First-principles data

Ca3SiO (Pnma), F on O's site, in the growth that favours it most by r²SCAN with HSE06 band edges (remark: further charges may be stable) -> defect formation energy at the valence band maximum (q = +1) 0.23 eV, defect formation energy at the valence band maximum (q = 0) 0.84 eV
Cu2CdGeTeS3 (Cm), In on Cd's site, in the growth that favours it most by r²SCAN with HSE06 band edges -> defect formation energy at the valence band maximum (q = +1) -0.24 eV, defect formation energy at the valence band maximum (q = 0) 0.95 eV, defect formation energy at the valence band maximum (q = -1) 2.48 eV
ZnIn2SnP4 (I-42m), Al-for-Zn substitution (Al_Zn), at the chemical potential limit most favorable to the defect by r²SCAN with HSE06 band edges -> defect formation energy at the valence band maximum (q = +1) -0.71 eV, defect formation energy at the valence band maximum (q = 0) 0.74 eV
Ag3Sn2Si3P6 (I-43m), O-for-P substitution (O_P), at the chemical potential limit most favorable to the defect by r²SCAN with HSE06 band edges -> defect formation energy at the valence band maximum (q = -1) 2.54 eV
Ba5Re3O15Cl (P63cm), interstitial Cl, in the growth that favours it most by r²SCAN with HSE06 band edges -> defect formation energy at the valence band maximum (q = 0) 2.62 eV, defect formation energy at the valence band maximum (q = -1) 4.57 eV
CaAcAgTe3 (P2_1/m), La-for-Ca substitution (La_Ca), at the chemical potential limit most favorable to the defect by r²SCAN+rVV10 with HSE06 band edges -> defect formation energy at the valence band maximum (q = +1) -0.70 eV, defect formation energy at the valence band maximum (q = 0) 0.75 eV
MgZnTeSe (R3m), F-for-Se substitution (F_Se), at the chemical potential limit most favorable to the defect by r²SCAN+rVV10 with HSE06 band edges (remark: further charges may be stable) -> defect formation energy at the valence band maximum (q = +1) 0.63 eV, defect formation energy at the valence band maximum (q = -1) 3.73 eV
CsErZnSe3 (Cmcm), Mg-for-Er substitution (Mg_Er), at the chemical potential limit most favorable to the defect by r²SCAN+rVV10 with HSE06 band edges (remark: further charges may be stable) -> defect formation energy at the valence band maximum (q = +1) 0.62 eV, defect formation energy at the valence band maximum (q = 0) 0.53 eV, defect formation energy at the valence band maximum (q = -1) 1.18 eV
LaCuTeS (P2_1/c), Cu monovacancy (V_Cu), at the chemical potential limit most favorable to the defect by r²SCAN with HSE06 band edges -> defect formation energy at the valence band maximum (q = 0) 0.57 eV, defect formation energy at the valence band maximum (q = -1) 0.59 eV
Ba2CaTe3 (P-3m1), Ba-on-Ca antisite defect (Ba_Ca), at the chemical potential limit most favorable to the defect by r²SCAN+rVV10 with HSE06 band edges -> defect formation energy at the valence band maximum (q = 0) 0.21 eV
BaGa4O7 (Pmn2_1), O self-interstitial (O_i), at the chemical potential limit most favorable to the defect by r²SCAN with HSE06 band edges (remark: further charges may be stable) -> defect formation energy at the valence band maximum (q = +1) 0.88 eV, defect formation energy at the valence band maximum (q = 0) 2.58 eV, defect formation energy at the valence band maximum (q = -1) 5.34 eV, defect formation energy at the valence band maximum (q = -2) 7.51 eV
SiSe2 (I-42d), As on Se's site, in the growth that favours it most by r²SCAN+rVV10 with HSE06 band edges -> defect formation energy at the valence band maximum (q = +1) 0.74 eV, defect formation energy at the valence band maximum (q = 0) 1.04 eV, defect formation energy at the valence band maximum (q = -1) 2.58 eV
Bi2Se2S (Pnma), Er-for-Bi substitution (Er_Bi), Wyckoff 4c, x = 0.01, y = 0.25, z = 0.17, in the chemical potential limit that most favors the defect by r²SCAN+rVV10 with HSE06 band edges (remark: further charges may be stable) -> defect formation energy at the valence band maximum (q = +2) -0.16 eV, defect formation energy at the valence band maximum (q = 0) 0.46 eV, defect formation energy at the valence band maximum (q = -2) 3.59 eV
GaAl2Sb3 (Cc), Ga-on-Al antisite defect (Ga_Al), lattice site 4a (0.0 0.42 1.0), growth environment most favourable for its incorporation by r²SCAN+rVV10 with HSE06 band edges -> defect formation energy at the valence band maximum (q = 0) -0.03 eV
2H-MoS2 (P63/mmc), Ba on Mo's site, in the growth that favours it most by r²SCAN+rVV10 with HSE06 band edges (remark: further charges may be stable) -> defect formation energy at the valence band maximum (q = +1) 8.00 eV, defect formation energy at the valence band maximum (q = 0) 8.08 eV, defect formation energy at the valence band maximum (q = -1) 8.44 eV, defect formation energy at the valence band maximum (q = -2) 9.64 eV
AcCl3 (P6_3/m), Ac self-interstitial (Ac_i), at the chemical potential limit most favorable to the defect by r²SCAN+rVV10 with HSE06 band edges -> defect formation energy at the valence band maximum (q = +3) -13.49 eV, defect formation energy at the valence band maximum (q = +2) -8.42 eV, defect formation energy at the valence band maximum (q = +1) -3.20 eV, defect formation energy at the valence band maximum (q = 0) 2.69 eV, defect formation energy at the valence band maximum (q = -1) 8.92 eV
Sc2GeSe4 (Fd-3m), Zr on Sc's site, in the growth that favours it most by r²SCAN+rVV10 with HSE06 band edges (remark: further charges may be stable) -> defect formation energy at the valence band maximum (q = +1) 0.18 eV, defect formation energy at the valence band maximum (q = 0) 1.26 eV, defect formation energy at the valence band maximum (q = -1) 2.19 eV
1T-SnSe2, Se self-interstitial (Se_i), at the chemical potential limit most favorable to the defect by r²SCAN+rVV10 with HSE06 band edges -> defect formation energy at the valence band maximum (q = +2) -0.22 eV, defect formation energy at the valence band maximum (q = +1) 0.59 eV, defect formation energy at the valence band maximum (q = 0) 1.06 eV
wurtzite AlAs (P6_3mc), C-for-As substitution (C_As), at the chemical potential limit most favorable to the defect by r²SCAN with HSE06 band edges -> defect formation energy at the valence band maximum (q = 0) 2.00 eV, defect formation energy at the valence band maximum (q = -1) 2.10 eV
Bi2Mo3O12 (P21/c), Pb on Bi's site, site 4e at 0.09 0.13 0.42, in the growth that favours it most by r²SCAN with HSE06 band edges (remark: further charges may be stable) -> defect formation energy at the valence band maximum (q = +1) 0.78 eV, defect formation energy at the valence band maximum (q = 0) 1.79 eV, defect formation energy at the valence band maximum (q = -1) 2.65 eV
Cu4Zr7S16 (R3m), Cu monovacancy (V_Cu), lattice site 3a (0 0 0.12), growth environment most favourable for its incorporation by r²SCAN with HSE06 band edges (remark: further charges may be stable) -> defect formation energy at the valence band maximum (q = 0) 1.08 eV, defect formation energy at the valence band maximum (q = -1) 1.10 eV
Bi6MgO8(SO4)2 (C2), N-for-O substitution (N_O), Wyckoff 4c, x = 0.12, y = 0.68, z = 0.17, in the chemical potential limit that most favors the defect by r²SCAN with HSE06 band edges -> defect formation energy at the valence band maximum (q = +3) -0.35 eV, defect formation energy at the valence band maximum (q = +2) 0.03 eV, defect formation energy at the valence band maximum (q = 0) 3.49 eV, defect formation energy at the valence band maximum (q = -1) 4.86 eV
BaYCuTe3 (Cmcm), Cu monovacancy (V_Cu), at the chemical potential limit most favorable to the defect by r²SCAN+rVV10 with HSE06 band edges -> defect formation energy at the valence band maximum (q = +1) 1.19 eV, defect formation energy at the valence band maximum (q = 0) 0.56 eV, defect formation energy at the valence band maximum (q = -1) 0.58 eV
Cu2InBSe4 (I-4), Sn on In's site, in the growth that favours it most by r²SCAN with HSE06 band edges -> defect formation energy at the valence band maximum (q = +1) 0.05 eV, defect formation energy at the valence band maximum (q = 0) 1.19 eV, defect formation energy at the valence band maximum (q = -1) 2.67 eV